DFT results

r2SCAN shifted to the HSE06 gap run on Cs₂NaAsF₆ [Fm3̄m] finished: refractive index at long wavelengths = 1.62, electronic permittivity = 2.63, refractive index at 589 nm = 1.64, Abbe number = 43, onset of direct absorption at 1 per μm = 6.10 eV, calculated onset above band gap = 0.09 eV
hybrid DFT (HSE06) run on zinc-blende silicon carbide, boron atom occupying a silicon lattice site neighboring a silicon vacancy (remark: B_Si–v_Si(0) can rearrange into a lower defect; B_Si–v_Si can rearrange into a lower defect; v_Si(+1) can rearrange into a lower defect; v_Si can rearrange into a lower defect) finished: binding energy (positive if they attract) (Fermi level at the valence band's top) = 0.85 eV
DFT (r2SCAN) run on CrPt₂Si₃ [Pmc2₁] finished: log moment slope with log volume = 4.19, hydrostatic bulk modulus = 190 GPa
DFT (r2SCAN) run on NaLiCO₃ (lithium sodium carbonate) [P6̄] finished: energy above hull = 0.0 meV/atom, cohesive energy = 5.08 eV/atom, density = 2.31 g/cm³
r2SCAN+rVV10 run on C9H14O5 [P21] finished: energy above hull = 190 meV/atom, cohesive energy = 4.58 eV/atom, density = 1.45 g/cm³
SCAN run on MoB₃ (molybdenum triboride) [R3̄m], +2.4% biaxial strain in the (0001) plane, other dimensions held finished: calculated band gap = 0.00 eV
r2SCAN+rVV10 run on Sb₂S₃(100) (Pnma)/Mg₂Si(110) (Fm3̄m) interface, fit 2 finished: work of separation = 0.864 J/m², shortest distance across = 2.20 Å, interface dipole = 0.933 eV
DFT (r2SCAN) run on SrThN₂ [P6₃/mmc] finished: electron effective mass = 0.54 electron masses
HSE06+SOC run on Si₀.₅₃₁₂₅Ge₀.₃₄₃₇₅Sn₀.₁₂₅/Ge heterostructure, strained to Si₀.₃₁₂₅Ge₀.₆₈₇₅ (001) finished: electron barrier from the first layer into the second = 0.188 eV, hole barrier from the first layer into the second = -0.242 eV, calculated first layer's gap = 0.753 eV, calculated second layer's gap = 0.699 eV
DFT (r2SCAN) run on Ga₂Hf₅N₃ [R3̄m], dilute solid solution of sulfur finished: heat of solution of S on N's site = -0.88 eV, heat of solution of S on N's site at saturation = 1.87 eV, change of volume by one atom of S on N's site = 10.8 Å³
DFT (r2SCAN) run on Ba14SrPd [Amm2] finished: field gradient Vzz (Sr) = 1.31 ×10²¹ V/m², field gradient's asymmetry (Sr) = 0.24, quadrupole coupling size (Sr) = 9.65 MHz, highest NQR line (Sr) = 1.60 MHz, field gradient Vzz (Pd) = 2.82 ×10²¹ V/m², field gradient's asymmetry (Pd) = 0.88
r2SCAN+rVV10 run on amorphous Si₀.₅₅Al₀.₃Zn₀.₁₅O₁.₇ (remark: a learned potential made the glass) finished: density = 2.782 g/cm³, Young's modulus = 83.418 GPa, mean coordination of the cations = 4.113, mean bond length = 1.730 Å, formation energy = -2.869 eV/atom
DFT (r2SCAN) run on Y₃Ag₄Zn₂ [Amm2] (remark: metallic, and in good metals electrons carry most of the heat) finished: bulk over shear modulus = 3.68, longitudinal sound speed = 3.87 km/s, transverse sound speed = 1.73 km/s, mean sound speed = 1.95 km/s, Debye temperature = 210 K, minimum lattice thermal conductivity = 0.53 W/(m K)
DFT (r2SCAN) run on CuCoZnGa [F4̄3m] finished: volume = 12.4 Å³ per atom
r2SCAN+rVV10 run on Bi(0001) (R3̄m)/Ca₄P₂O(101) (I4/mmm) interface (remark: this method failed a lab check: work of separation) finished: work of separation = 0.66 J/m²
DFT (r2SCAN) run on CaCo3Si7 [R-3c] finished: elastic constant (C11) = 267 GPa, elastic constant (C12) = 99.9 GPa, elastic constant (C13) = 73.1 GPa, elastic constant (C33) = 357 GPa, elastic constant (C44) = 107 GPa, elastic constant (C14) = -6.0 GPa
DFT (r2SCAN) run on GaZr₄N₃ [P6₃/mmc] finished: mean interband ε2 from 800 to 2500 nm = 50
hybrid DFT (HSE06) run on Cd5(AsO4)3Cl [P63/m] finished: calculated band gap = 2.92 eV
DFT (r2SCAN) run on Sc₈SiSe₄S₃ [R3̄m] finished: absorption of a small sphere in water (400 to 700 nm) = 25 μm²/μm³, absorption of a small sphere in water (700 to 1350 nm) = 15 μm²/μm³
PBEsol+DMFT at 600 K with a fixed double counting, paramagnetic run on TiTa4Se2S6 [P63/mmc], double counting: fixed, bands: pbesol, kelvin: 600 finished: paramagnet's gap by DMFT = 0.0 eV, mass enhancement by DMFT = 1.90, electronic heat capacity coefficient γ by DMFT, per formula unit = 18.6 mJ/(mol K²), paramagnet's largest lasting local moment along one axis by DMFT = 0.72 μB, largest instantaneous local moment along one axis by DMFT = 1.58 μB
DFT (r2SCAN) run on Mg₂AgBi [P4/mmm] finished: colour CIELAB (L*) = 83, colour CIELAB (a*) = 2, colour CIELAB (b*) = 1, colour CIELAB (C*) = 3
r2SCAN+rVV10 run on C9H14N2O4Pt [P-1] finished: energy above hull = 160 meV/atom, cohesive energy = 4.68 eV/atom, density = 2.73 g/cm³, formation energy with spin-orbit coupling = -0.366 eV/atom
DFT (r2SCAN) run on Mo₃CuAl₂ [P2/m] finished: density = 7.660 g/cm³, mean distance to the nearest neighbour = 2.588 Å, lattice constant a = 4.936 Å, lattice constant b = 2.668 Å, lattice constant c = 6.711 Å, β of the conventional cell = 96.23 °
PBEsol+DMFT run on TiAuZnAl [Pmmm] finished: calculated band gap = 0.00 eV
r2SCAN+rVV10 run on K₂HgPo [Fm3̄m] finished: mean Bader charge (K) = 0.76 e, mean Bader charge (Hg) = -0.26 e, mean Bader charge (Po) = -1.26 e
r2SCAN+SOC run on SnZnSeTe [Cm], neutral tellurium vacancy, 36-atom cell, from the pure elements (remark: doubtful: it includes the strain energy of another functional's geometry) finished: formation energy = 1.28 eV
DFT (r2SCAN) run on FeNiRh [I4mm] finished: mean interband ε2 from 800 to 2500 nm = 37
r2SCAN+U+rVV10 run on CsTiGeI₆ [C2] finished: energy above hull = 62 meV/atom, density = 4.09 g/cm³, formation energy with spin-orbit coupling = -0.862 eV/atom
DFT (r2SCAN) run on Sc3IrZn3Ge2 [P-62m] finished: plasma energy (a) = 3.1 eV, plasma energy (c) = 3.2 eV
r2SCAN shifted to the HSE06 gap run on 2-manganese tetraphosphide finished: refractive index at long wavelengths = 3.68, electronic permittivity = 13.6, refractive index at 589 nm = 4.29, birefringence at long wavelengths = 0.118, birefringence at 589 nm = 0.462, onset of direct absorption at 1 per μm = 1.77 eV
DFT (r2SCAN) run on Ba₂Mg₃Ge₄ [C2/m] finished: calculated band gap = 0.00 eV
DFT (r2SCAN) run on CaGdAgF₆ [P6̄] finished: electron effective mass = 0.73 electron masses